DFT results

According to HSE06, the (213̄0) Pr₄NS₃Cl₃ surface in P6₃mc (outermost layer Cl (out of SCl), subsurface SCl (out of PrNSCl), a half layer of Pr, a half layer of Pr, SCl, a half layer of Pr, PrN (out of PrNSCl), S (out of SCl) and SCl, from the bulk band edges) (remark: 4f levels left out) has a surface ionization energy of 6.42 eV.
At the PBEsol level, a thin (100)-oriented layer of Na₃H₂I (slab thickness of about 9 Å, indexed in the ordered cell, Na atoms nearest the surface replaced with Ag) shows an ionization energy of 5.37 eV.